Mo2NbW5 in I4/mmm by r2SCAN -> compression modulus 290 GPa
BaGe2O5 in P-1 by PBEsol -> compression modulus 90 GPa
Cu2MnO7Sr2Y in Ima2 by r²SCAN+U -> compression modulus 127 GPa
Ba8PtSr6 in R-3 by r2SCAN -> compression modulus 11 GPa